crystal  space group  case  observed  method  result
keatite (silica)  -  -  SiO2 (quartz, P3121): band gap 9.0 eV (approximate)  GW (G0W0@r2SCAN)  calculated energy band gap 9.55 eV
ScIr₃Al₂  P4/mmm  -  -  HISS  DOS within ~0.2 eV of E_F 0.141 states/eV per atom
MgPd₇Cu₄  P-1  -  -  r2SCAN  Pd 4d partial density of states at the Fermi level per eV per Pd atom 0.43; Cu 3d partial density of states at the Fermi level per eV per Cu atom 0.12
La₃Sc₂S₇  C2/m  -  -  r2SCAN  average partial charge on lanthanum by Bader partitioning 1.87 e; average partial charge on scandium by Bader partitioning 1.83 e; average partial charge on sulfur by Bader partitioning -1.32 e
LaMnSbO  P4/nmm  -  -  r2SCAN  heat of formation -2.02 eV atom⁻¹
C₁₁H₁₀N₂O₂S₂  P-1  -  -  r2SCAN+rVV10  bulk modulus B_0 14 GPa
In₀.₇₅Al₀.₁₈₇₅Ga₀.₀₆₂₅As₀.₅P₀.₅–In₀.₆₈₇₅Al₀.₃₁₂₅As₀.₆₈₇₅P₀.₃₁₂₅ heterointerface grown on InP(001)  -  -  -  HSE06 + spin-orbit coupling  conduction band step from In₀.₇₅Al₀.₁₈₇₅Ga₀.₀₆₂₅As₀.₅P₀.₅ to In₀.₆₈₇₅Al₀.₃₁₂₅As₀.₆₈₇₅P₀.₃₁₂₅ 0.082 eV; valence band step from In₀.₆₈₇₅Al₀.₃₁₂₅As₀.₆₈₇₅P₀.₃₁₂₅ to In₀.₇₅Al₀.₁₈₇₅Ga₀.₀₆₂₅As₀.₅P₀.₅ -0.030 eV; calculated band gap of In₀.₇₅Al₀.₁₈₇₅Ga₀.₀₆₂₅As₀.₅P₀.₅ 1.256 eV; calculated band gap of In₀.₆₈₇₅Al₀.₃₁₂₅As₀.₆₈₇₅P₀.₃₁₂₅ 1.308 eV
Zr₂Pd₂GaSb  I-42d  at 600 K  -  r2SCAN  κ_ph 5.7 W/(m·K); lattice thermal conductivity κ_l in the absence of isotopic disorder 5.8 W/(m·K); lattice contribution to the thermal conductivity with 100 nm grains 3.9 W/(m·K); thermal diffusivity due to phonons 2.9 mm²/s; constant-volume volumetric heat capacity ρc_v 2.00 MJ/(m³ K); anharmonic phonon linewidth as a percentage of phonon frequency (weighted by heat capacity) 0.94